First-principles data

MnCs2I5Br [I4mm] / HSE (remark: another spin order may be lower) / total magnetization per formula unit 3.00 Bohr magnetons